Calculated properties

Within Boltzmann equation in r²SCAN, RbCuHfS3 [Cmcm] (temperature: 300) is found to have a lattice thermal conductivity (κ_xx + κ_yy + κ_zz)/3 at room temperature (r2SCAN, BTE) of 2.77 W/(m·K), a r2SCAN BTE phonon thermal conductivity κ_ph in the direction of poorest heat conduction at room temperature of 0.86 W/(m·K), a κ_ph anisotropy ratio (max/min, 300 K, r2SCAN-BTE) of 4.88, a mean relative phonon linewidth at room temperature (BTE, r2SCAN) of 2.40 % and a wave-like tunneling fraction of the lattice thermal conductivity at room temperature from the Boltzmann transport equation with r2SCAN of 6.00 %.

Within Boltzmann equation in r²SCAN+rVV10, Ga₂MgGeN₄ [Pmn2₁] (temperature: 300) is found to have a lattice thermal conductivity (κ_xx + κ_yy + κ_zz)/3 at room temperature (r2SCAN, BTE) of 94.45 W/(m·K), a vdW-corrected r2SCAN phonon thermal conductivity κ_ph in the direction of poorest heat conduction at room temperature of 91 W/(m·K), a κ_ph anisotropy ratio (max/min, 300 K, r2SCAN-BTE) of 1.08, a mean relative phonon linewidth at room temperature (BTE, r2SCAN) of 0.42 % and a wave-like tunneling fraction of the lattice thermal conductivity at room temperature from the Boltzmann transport equation with r2SCAN of 0.18 %.

rutile-type ZnF₂ (temperature: 300) was studied in Boltzmann equation in r²SCAN, where its lattice thermal conductivity (κ_xx + κ_yy + κ_zz)/3 at room temperature (r2SCAN, BTE) equals 7.76 W/(m·K), its r2SCAN BTE phonon thermal conductivity κ_ph in the direction of poorest heat conduction at room temperature equals 6.99 W/(m·K), its κ_ph anisotropy ratio (max/min, 300 K, r2SCAN-BTE) equals 1.33, its mean relative phonon linewidth at room temperature (BTE, r2SCAN) equals 3.24 % and its wave-like tunneling fraction of the lattice thermal conductivity at room temperature from the Boltzmann transport equation with r2SCAN equals 4.94 %.